First-principles data

compound & symmetry & theory & 5d-projected electron count per Pt site in the occupied bands & centroid of the occupied Pt 5d PDOS (E$_{F}$ = 0) [eV] \\
\hline
Fe2CoPdPt4 & P4mm & r2SCAN & 9.0 & -3.61 \\